{"compound": "tetragonal MgTiZr2C", "space_group": "P4/mmm", "method": "HSE06", "calculated E_gap [eV]": 0.00}
{"compound": "Cd3ZnS2Te2", "space_group": "R3m", "method": "HISS+SOC", "calculated E_gap [eV]": 0.97}
{"compound": "BiBeB3O7", "space_group": "Pc", "method": "HSE06", "calculated E_gap [eV]": 4.73}
{"compound": "orthorhombic PdAg2Se", "space_group": "Cmcm", "system": "biaxial ε∥ = -2.25%, (001) plane", "method": "r2SCAN", "calculated E_gap [eV]": 0.00}
{"compound": "rhombohedral B3N2As", "space_group": "R32", "system": "biaxial ε∥ = -0.75%, (0001) plane", "method": "optB88-vdW", "calculated E_gap [eV]": 1.12}
{"compound": "orthorhombic CuGa2AsSe2", "space_group": "Cmc21", "method": "HSE06", "calculated E_gap [eV]": 0.86}
{"compound": "orthorhombic yttrium sulfate", "space_group": "Pbcn", "method": "HSE06", "calculated E_gap [eV]": 7.74}
{"compound": "KPaGeO5", "space_group": "C2/c", "method": "HSE06", "calculated E_gap [eV]": 5.31}
{"compound": "L12 VRh3", "method": "TM", "calculated E_gap [eV]": 0.00}
{"compound": "trigonal TiSnS2", "space_group": "P3m1", "method": "r2SCAN+rVV10", "calculated E_gap [eV]": 0.00}
{"compound": "Hg2Zn3Te5", "space_group": "I-4m2", "system": "+3% biaxial strain in the (001) plane", "method": "LDA (VWN)", "calculated E_gap [eV]": 0.00}
{"compound": "Cs2Pt3Se4", "space_group": "Fmmm", "method": "HSE06", "calculated E_gap [eV]": 2.22}
{"compound": "cubic copper thiochromite", "space_group": "Fd-3m", "method": "r2SCAN", "calculated E_gap [eV]": 0.00, "experiment": "band gap = 0 eV (spinel, metallic, no gap)"}
{"compound": "orthorhombic CsAgCu2Cl4", "space_group": "I222", "method": "r2SCAN+rVV10", "calculated E_gap [eV]": 2.33}
{"compound": "ZrTiV3Co", "space_group": "R3m", "method": "HSE06", "calculated E_gap [eV]": 0.00}
{"compound": "hexagonal TiGaB", "space_group": "P-6m2", "method": "HISS", "calculated E_gap [eV]": 0.00}
{"compound": "tetragonal TiCu2Al", "space_group": "P4/mmm", "system": "P4/mmm configuration, 67% heteroatomic pairs", "method": "PBEsol", "calculated E_gap [eV]": 0.00}
{"compound": "rock-salt LaP", "space_group": "Fm-3m", "method": "HSE06", "calculated E_gap [eV]": 0.12}
{"compound": "RbLiCd3O4", "space_group": "Cm", "method": "evGW0@r2SCAN", "calculated E_gap [eV]": 1.99}
{"compound": "monoclinic KCrO3(IO3)", "space_group": "P21/c", "method": "HSE06", "calculated E_gap [eV]": 4.14}
{"compound": "BaZnCd3", "space_group": "I4mm", "system": "on the lattice of BaZnIn3", "method": "HSE06", "calculated E_gap [eV]": 0.00}
{"compound": "Sr2FeO3H", "space_group": "Immm", "method": "HSE12s", "remark": "doubtful", "calculated E_gap [eV]": 1.76}
{"compound": "trigonal BaCdO2", "space_group": "P3121", "method": "HISS", "calculated E_gap [eV]": 3.66}
{"compound": "monoclinic ZrTeS2", "space_group": "Pm", "system": "biaxial ε∥ = +3%, (001) plane", "method": "HSE06+D3(BJ)", "calculated E_gap [eV]": 1.00}
{"compound": "triclinic magnesium pyroborate", "method": "HSE06", "calculated E_gap [eV]": 7.17}
{"compound": "rhombohedral Cu2AlBiO6", "space_group": "R3", "method": "OFR2", "calculated E_gap [eV]": 0.00}
{"compound": "tetragonal Ir3In", "space_group": "I4/mmm", "method": "HSE06", "calculated E_gap [eV]": 0.00}
{"compound": "hexagonal calcium hydroxychloride", "space_group": "P63mc", "method": "HSE06", "calculated E_gap [eV]": 6.90}
{"compound": "monoclinic C2H6Zn", "space_group": "P21/c", "system": "same cell size and shape as C2H6Cd", "method": "mBJ", "calculated E_gap [eV]": 6.09}
{"compound": "Tl3Mg2SnF9", "space_group": "P-3m1", "method": "HSE06", "calculated E_gap [eV]": 4.23}
{"compound": "cubic Pd2AuZn", "space_group": "Fm-3m", "system": "(110) slab, film 4.4 angstroms in thickness", "method": "HSE06", "calculated E_gap [eV]": 0.00}
{"compound": "monoclinic BaMnB2O5", "space_group": "P21/c", "method": "HSE06", "calculated E_gap [eV]": 4.27}